Calculated properties

When TaHf2NbSi4 (Pmmm) is calculated with PBEsol, the unit-cell volume is 129.3 Å³ and the number of formula units Z is 1.
We ran PET-MAD-S 1.6 (machine-learned potential) on wulfenite (PbMoO4) (I41/a) and found that its cell volume is 357.8 Å³ and its number of atoms in the cell is 24.
When Ga1 Ni1 Pt1 Rh1 (F-43m) is calculated with PBEsol, the cell volume is 210.4 Å³ and the number of formula units Z is 4.
When PtNiSi2 (Pmn21) is calculated with PBE, the unit cell volume (Z = 2) is 111.0 Å³.
We ran WC on Al2 C1 O1 (I-42d) and found that its unit-cell volume (16 atoms) is 180.5 Å³.
When MnAu2Ga (Fm-3m) is calculated with HSE06, the volume of the unit cell is 268.8 Å³ and the number of atoms in the cell is 16.
We ran r2SCAN on Ni2 Si3 V1 (P-4m2) and found that its volume of the unit cell (Z = 1) is 79.24 Å³.
When ordered InAs0.5Sb0.5 (Pmm2) is calculated with PBEsol, the unit cell volume is 375.5 Å³, the number of atoms in the cell is 12 and the volume per atom is 31.30 Å³.
When Ag1 As1 O3 (R-3) is calculated with PET-OMat-S (machine-learned potential), the cell volume (hexagonal axes) is 375.8 Å³ and the number of formula units Z is 6.
We ran r2SCAN on C1 Nb3 Zr1 (Pnma) and found that its cell volume (20 atoms) is 323.8 Å³ and its volume per atom is 16.19 Å³.
When fcc Rh is calculated with PBEsol, the unit cell volume is 54.00 Å³ and the number of atoms in the cell is 4.
We ran r2SCAN on hcp Zn (P63/mmc) and found that its unit-cell volume (2 atoms) is 28.39 Å³ and its volume per atom is 14.19 Å³.
We ran r2SCAN on Ba4 O12 Ru3 Sr1 (P63mc) and found that its unit cell volume (40 atoms) is 590.0 Å³.
We ran r2SCAN on Co1 Si1 Sr1 (P4/nmm) and found that its cell volume V (Z = 2) is 137.2 Å³.
When V2O5 (C2/m) is calculated with r2SCAN+rVV10, the conventional cell volume (28 atoms) is 373.2 Å³ and the volume per atom is 13.33 Å³.
When Sr3Mg6Zn5 (Pmmn) is calculated with r2SCAN, the volume of the conventional unit cell is 672.8 Å³ and the number of formula units Z is 2.
When P4 Sn3 (P-43m) is calculated with PBEsol, the volume of the unit cell is 168.9 Å³ and the number of formula units Z is 1.
When Pb2ZrTiO6 (P4mm) is calculated with PBE, the cell volume is 142.4 Å³ and the number of atoms in the cell is 10.
We ran PBE on ordered Ga0.5Sc0.5N (R3m) and found that its unit cell volume (hexagonal axes) is 158.6 Å³ and its number of atoms in the cell is 12.
When Rh1 Ru1 (P-6m2) is calculated with r2SCAN, the volume of the conventional unit cell is 27.20 Å³ and the number of formula units Z is 1.
We ran PBE on ordered Cd0.5Zn0.5O (P-4m2) and found that its volume of the conventional unit cell is 58.25 Å³ and its number of atoms in the cell is 4.
When YNbO4 (P2/c) is calculated with PBEsol, the volume of the unit cell is 144.2 Å³ and the number of atoms in the cell is 12.
When O6 Sc3 Zr1 (Ia-3) is calculated with r2SCAN+rVV10, the unit cell volume (80 atoms) is 974.4 Å³.
When AgPb3 (Pm-3m) is calculated with PBE, the cell volume is 113.1 Å³ and the number of formula units Z is 1.
We ran MACE-MPA-0+D3(BJ) (machine-learned potential) on Al2 S3 Te2 (C2/m) and found that its cell volume V (14 atoms) is 383.1 Å³.
We ran rVV10 on Ge2 Nb1 O6 Ru1 (R3) and found that its conventional cell volume (hexagonal axes) is 431.1 Å³ and its number of formula units Z is 3.
When LiIn4AlSe3S5 (R3m) is calculated with r2SCAN+rVV10, the unit cell volume (hexagonal axes) is 937.4 Å³, the number of formula units Z is 3 and the volume per atom is 22.32 Å³.
When Ba1 Cd2 O5 Sr2 (C2/m) is calculated with HSE06, the unit cell volume is 321.4 Å³ and the number of formula units Z is 2.
When AgHg2AlSe2S2 (Cm) is calculated with HSE06, the volume of the unit cell (Z = 2) is 410.4 Å³ and the volume per atom is 25.65 Å³.
We ran r2SCAN on Al1 Sn3 Ti12 (Pmmm) and found that its unit cell volume (16 atoms) is 287.2 Å³ and its volume per atom is 17.95 Å³.
When LaYP2 (P4/mmm) is calculated with LDA, the cell volume V (Z = 1) is 95.58 Å³ and the volume per atom is 23.89 Å³.
We ran r2SCAN on cubic perovskite KMgF3 and found that its unit cell volume (Z = 1) is 63.09 Å³.